Computed values

* Co₃Si (Pmmn, No. 59): DFT-r2SCAN mean Bader basin volume (Co) 10.3 Å³, mean Bader basin volume (Si) 11.3 Å³